DFT results

| crystal | space group | functional | remark | total magnetic moment [μB/formula unit] |
|---|---|---|---|---|
| MnNb$_3$P$_4$ | P6$_3$/mmc | r2SCAN+rVV10 | - | 0.00 |
| Mn2CoAuSb2 | P-4m2 | LDA | another spin order may be lower | 8.00 |
| CuCa$_3$Ba$_3$Sb$_2$ | P$\bar{6}$2m | r2SCAN | - | 0.00 |
| LiF | Fm-3m | r2SCAN0 | - | 0.00 |
| Au$_7$Rb$_3$ | Cmmm | r2SCAN | - | 0.00 |
| Ga$_3$Zn$_2$Li$_2$P$_5$ | I$\bar{4}$m2 | r2SCAN+rVV10 | - | 0.00 |
| Sc$_2$Mn$_6$O$_9$ | P$\bar{3}$1m | HSE06 | - | 0.00 |
| Sc$_2$SrO$_2$ | I4/mmm | r2SCAN | - | 0.21 |
| CuAsTe | Pnma | r2SCAN | - | 0.00 |
| pyrite cobalt disulfide | - | r2SCAN | - | 1.00 |
| Co$_3$AsO$_8$ | C2/m | r2SCAN+U | - | 0.00 |
| SnHgRb$_2$S$_4$ | C2 | HSE06 | - | 0.00 |
| Rh$_2$CuO$_6$ | P4$_2$/mnm | r2SCAN+U | - | 0.00 |
| barium orthoarsenate | R$\bar{3}$m | r2SCAN+rVV10 | - | 0.00 |
| Cu16Al16PoSe16S15 | C2 | r2SCANh | - | 0.00 |
| Heusler InAu$_2$Er | - | EV93 | other calculations of this phase find no net moment | 2.62 |